DFT results

According to r2SCANh, TiN has a magnetic moment per formula unit of 0.00 μB. According to r2SCAN, Cu2ScAlO4 (space group P3) has a total magnetic moment per formula unit of 0.00 μB.